[r2SCAN and HSE06] Li2CuW2O8 (space group P-1, no. 2): static relative permittivity = 13.7
[r2SCAN+D3(BJ)-ATM] In2O3 (space group Pbcn), +4.5% biaxial strain in the (001) plane (remark: doubtful): static relative permittivity = 16.6
[PBEsol] InGaAlP3 (space group C222_1, no. 20): static relative permittivity = 12.4
[PBEsol] ReO3-type scandium fluoride, -1% uniaxial deformation along [110]: static relative permittivity = 8.1
[PBEsol] vacancy-ordered double perovskite rubidium hexachlorotitanate: static relative permittivity = 8.0
[PBEsol] SrHfF6 (space group Fm-3m, no. 225): static relative permittivity = 5.3
[r²SCAN] ordered Mg2In0.5Ga0.5PN4 (space group Pm, no. 6): static relative permittivity = 9.0
[PBEsol] potassium hexafluoroantimonate (space group Fm-3m, no. 225), +1.5% uniaxial deformation along [001]: static relative permittivity = 3.2